Computed values

r2SCAN+rVV10 run on amorphous Nb2O5-GeO2-ZrO2 (molar ratio 56.2:21.9:21.9) (remark: a learned potential made the glass; this method failed its lab check; its conductivities tend to be low) finished: Allen-Feldman thermal conductivity (600 K) = 0.894 W/(m K)
r2SCAN run on monoclinic KHC3O2 (P21/c, #14), at 300 K finished: lattice thermal conductivity within one 100 nm grain (a) = 0.77 W/(m K), lattice thermal conductivity within one 100 nm grain (c) = 1.4 W/(m K)
a hydrogen-like model (on r2SCAN+rVV10's band mass) run on InGa3N4 (I-42m), N vacancy (remark: a hydrogen-like estimate) finished: defect's donor level by DD-RSH-CAM, below the conduction-band bottom = 0.02 eV
r2SCAN run on Sr2RhO4 (I41/acd) finished: nearest neighbours (Rh–O) = 1.96 Å, nearest neighbours (Sr–O) = 2.46 Å
HSE06 + spin-orbit coupling run on junction between Al0.875Ga0.125P0.8125Sb0.1875 and Ga0.5Al0.5P, coherently strained to (001)-oriented GaP finished: electron barrier from the first layer into the second = 0.320 eV, hole barrier from the first layer into the second = 0.518 eV, computed first layer's gap = 1.375 eV, computed second layer's gap = 2.213 eV
r2SCAN run on tetragonal La2RuIr3As4 (P-4m2, #115), Mössbauer hyperfine parameters of 193Ir finished: mean isomer shift against Ir metal = -0.24 mm/s
r2SCAN run on TbPtSn (Pnma) finished: nearest neighbours (Pt–Sn) = 2.68 Å, nearest neighbours (Tb–Pt) = 3.02 Å
HSE06 run on rhombohedral Ca2Hf3O8 (R-3m, #166) finished: computed band gap = 5.77 eV
r2SCAN run on monoclinic NaAlP (C2/m, #12) finished: energy above hull = 12 meV/atom, cohesive energy = 3.28 eV/atom, density = 2.08 g/cm³
PBEsol run on tetragonal Al6P5As (P-4m2, #115), -0.8% uniaxial strain along [001] finished: volume = 20.8 Å³ per atom
r2SCAN run on rhombohedral Gd3YO6 (R-3, #148), neutral missing yttrium atom (VY), site 3a at 0 0 0, Y-rich finished: unrelaxed formation energy = 14.93 eV, change of net moment = 1 μB
r2SCAN+rVV10 run on monoclinic NbTe2(20-1)/hexagonal Re(0001) junction finished: work of separation = 1.77 J/m², shortest distance across = 2.67 Å, contact potential = -0.0143 eV
WC run on SnHgZn2S4 (I-42m), -1% biaxial strain in the (001) plane (remark: doubtful) finished: electron effective mass = 0.37 electron masses
r2SCAN + spin-orbit coupling run on monoclinic C12HNF10 (C2, #5) finished: r2SCAN gap with the coupling = 2.93 eV
BEEF-vdW run on Ba4Zr3PbO12 (Im-3m) finished: volume = 15.5 Å³ per atom
PBEsol+DMFT run on hexagonal RuSi2Al6 (P-62m, #189) finished: largest lasting moment of a d shell in the paramagnet = 0.030 μB, largest instantaneous moment of a d shell = 1.333 μB, mass enhancement of the quasiparticles = 1.020
r2SCAN run on orthorhombic La8Nb7O22 (Ccc2, #37) finished: states at the Fermi level = 0.036 per eV per atom
r2SCAN run on monoclinic Pd2As2O7 (C2/m, #12) finished: mean Bader basin volume (Pd) = 19.6 Å³, mean Bader basin volume (As) = 7.9 Å³, mean Bader basin volume (O) = 14.4 Å³
r2SCAN+rVV10 run on tetragonal NbO(AsO4) (P4/n, #85) finished: density = 4.79 g/cm³, energy above competing phases = -53 meV/atom, cohesive energy = 5.60 eV/atom
r2SCANh run on orthorhombic LiNbMoO6 (Pbcn, #60) finished: formation energy = -2.47 eV per atom
r2SCAN run on RbMgInF6 (Imma) finished: energy above hull = 17 meV/atom, cohesive energy = 4.35 eV/atom, density = 3.75 g/cm³
r2SCAN run on trigonal HfNbGaC (P-3m1, #164) finished: interband ε2 (0.5 eV) = 57, interband ε2 (0.75 eV) = 39, interband ε2 (1 eV) = 31, interband ε2 (1.25 eV) = 23, interband ε2 (1.5 eV) = 22, interband ε2 (2 eV) = 20
r2SCAN run on orthorhombic Sr3Ag2Au3 (Cmcm, #63) finished: width of hyperbolic range = 0.00 eV, mean interband ε2 from 800 to 2500 nm = 35
MACE-MPA-0 (machine-learned potential) run on orthorhombic Ti3Pt3Ge2Si (100) (Imm2, #44), 8.3 Å film finished: surface energy = 1.68 J/m²